Computed values

monoclinic YNbO4 by hybrid DFT (HSE06) → magnetic moment per formula unit 0.00 μB
Co2Zr2TaN5 (cobalt zirconium tantalum nitride) (space group P2_1/m) by DFT (r2SCAN) → total magnetic moment 0.00 μB per formula unit
Gd2Bi2S3O3 (space group Cm) by DFT (r2SCAN) (remark: another spin order may be lower) → net moment per formula unit 14.0 μB
intermetallic YCr3Fe9 (space group Imm2) by DFT (r2SCAN) → magnetic moment 18.83 μB/formula unit
intermetallic Co2Pt2NiAl (space group P4mm) by DFT (LDA) (remark: another spin order may be lower) → total spin moment 3.17 μB/formula unit
Cs3CoF6 (cesium cobalt fluoride) (space group Fm-3m) by DFT-PBE (remark: not the ground state) → net magnetic moment 4.0 μB/formula unit
La2Zn4ThO4S5 (space group I-4m2) by DFT (r2SCAN) → total spin moment per formula unit 0.00 μB
ZnGa10Al2As2Se13 (space group Cm) by r2SCAN+rVV10 → magnetic moment 0.00 μB/formula unit